DFT results

- FrNiAlF6 (space group Imma): r²SCAN+U lattice vibrational entropy at 50 K 29.7 J/(mol K), lattice vibrational entropy at 100 K 74.7 J/(mol K), lattice vibrational entropy at 200 K 159.3 J/(mol K), lattice vibrational entropy at 298 K 226.8 J/(mol K), lattice vibrational entropy at 600 K 367.2 J/(mol K), lattice vibrational entropy at 1000 K 477.9 J/(mol K)